First-principles data

ReLi2O3 (C2/m) by r²SCAN → unit-cell volume 208.1 Å³, number of formula units Z 4